Calculated properties

## Sn8PdSr7F48 (Fm-3m)
r2SCAN0 results
conventional cell volume: 5181 Å³
number of atoms in the cell: 256

## Hf2ZrO (Pnna)
r2SCAN results
conventional cell volume: 279.5 Å³
number of formula units Z: 4

## MgLuAu2Zn2 (P-3m1)
LDA results
conventional cell volume: 104.2 Å³
number of atoms in the cell: 6

## Hg2SeS (P-4m2)
r2SCAN results
conventional cell volume: 110.9 Å³
number of formula units Z: 1
volume per atom: 27.72 Å³

## Al3MgPTe4 (P1)
r2SCAN results
conventional cell volume: 265.9 Å³
number of formula units Z: 1
volume per atom: 29.54 Å³

## CaBaSi (Pnma)
r2SCAN results
conventional cell volume: 397.0 Å³
number of atoms in the cell: 12
volume per atom: 33.08 Å³

## SnWO4 (P21/c)
r2SCAN results
conventional cell volume: 686.9 Å³
number of formula units Z: 8

## cubic perovskite TaCsO3
rMS-RPBEl results
conventional cell volume (5 atoms): 70.87 Å³

## Zn5Ni4Pt (C2/m)
PET-OMat-S (machine-learned potential) results
conventional cell volume (Z = 2): 252.3 Å³
volume per atom: 12.62 Å³

## ScInS3 (Cmc21)
HSE06 results
conventional cell volume (Z = 4): 504.2 Å³
volume per atom: 25.21 Å³

## Fe2Al (I4/mcm)
SOGGA results
conventional cell volume: 147.5 Å³
number of atoms in the cell: 12
volume per atom: 12.29 Å³

## AlB3As2P2 (Fmm2)
r2SCAN results
conventional cell volume (32 atoms): 471.9 Å³

## Ni2SrC2 (Pm)
r2SCAN results
conventional cell volume (Z = 1): 78.00 Å³

## AgCuCr2SbS6 (C2)
PBEsol results
conventional cell volume: 469.1 Å³
number of formula units Z: 2

## alpha-TaBiO4
PBE+D3 results
conventional cell volume (Z = 4): 335.0 Å³

## cubic BaSnO3 (Pm-3m)
vdW-DF-cx results
conventional cell volume (Z = 1): 72.29 Å³

## Zr2O2TeS (P21)
r2SCAN results
conventional cell volume (12 atoms): 206.4 Å³

## RbW2O6 (Fd-3m)
PET-OMat-S (machine-learned potential) results
conventional cell volume: 1151 Å³
number of formula units Z: 8

## ZnAu2Na6 (C2/m)
r2SCAN results
conventional cell volume (18 atoms): 482.8 Å³

## CuGeO2 (P4/nmm)
r2SCAN results
conventional cell volume (Z = 2): 112.2 Å³

## CuSr2LiO4 (P4/mmm)
PBEsol results
conventional cell volume: 103.7 Å³
number of formula units Z: 1
volume per atom: 12.96 Å³

## CuGdLiTe4 (Pmm2)
r2SCAN results
conventional cell volume: 197.6 Å³
number of formula units Z: 1

## GaIn3P3As (Cm)
r2SCAN results
conventional cell volume (16 atoms): 398.9 Å³
volume per atom: 24.93 Å³

## CdK2O2 (Pbcn)
r2SCAN results
conventional cell volume (20 atoms): 381.4 Å³

## PdNaCsI2Br4 (I-4m2)
PET-OMAD-S+D3(BJ) (machine-learned potential) results
conventional cell volume (Z = 2): 545.3 Å³

## Hg5Se4Te (R3m)
r2SCAN-L results
conventional cell volume (hexagonal axes): 949.4 Å³
number of atoms in the cell: 30

## OsTaZr (Imma)
r2SCAN results
conventional cell volume: 221.0 Å³
number of atoms in the cell: 12
volume per atom: 18.42 Å³

## BaSrMnZn2As2O2 (I4mm)
MACE-MPA-0 (machine-learned potential) results
conventional cell volume: 340.1 Å³
number of atoms in the cell: 18

## MnLaSb3 (Pbcm)
r2SCAN+rVV10 results
conventional cell volume (20 atoms): 520.0 Å³

## layered CrLiO2 (R-3m)
r2SCAN results
remark: not the ground state
conventional cell volume (hexagonal axes): 105.4 Å³
number of formula units Z: 3

## In2Cd3S6 (R3)
r2SCAN+rVV10 results
conventional cell volume (hexagonal axes): 847.4 Å³
number of atoms in the cell: 33

## TcPaGe (Pnma)
r2SCAN results
conventional cell volume (12 atoms): 225.5 Å³